DFT results

AsNiTi (space group P4/nmm)
functional: DFT (r2SCAN)
unit-cell volume: 82.62 Å³
number of atoms in the cell: 6

BaIn2LaZn2 (space group P-3m1)
functional: AM05
unit-cell volume (6 atoms): 166.2 Å³
volume per atom: 27.71 Å³

NaCl-type thallium monoiodide
functional: DFT (r2SCAN)
unit-cell volume: 350.6 Å³
number of formula units Z: 4

CrNa3O8Sc3 (space group R-3m)
functional: r2SCAN+U
unit-cell volume (hexagonal axes, Z = 3): 538.2 Å³